KGeO(PO4) [Pna21] by at 0 K, r2SCAN => largest clamped electro-optic coefficient 0.30 pm/V, largest clamped electro-optic figure of merit n³r/ε with ε along the field 0.16 pm/V, clamped n³r along the optimal direction 1.4 pm/V
CaY2BeO5 [Pna21] by at 0 K, r2SCAN => largest clamped electro-optic coefficient 1.79 pm/V, largest clamped electro-optic figure of merit n³r/ε with ε along the field 0.77 pm/V, clamped n³r along the optimal direction 15.16 pm/V